1. GeNaTe₂ (P2/c, No. 13): r2SCAN+rVV10 magnetic moment per formula unit 0.00 μB
2. RbPb2PuBr8 (P2/m): r2SCAN+U magnetic moment per formula unit 5.00 μB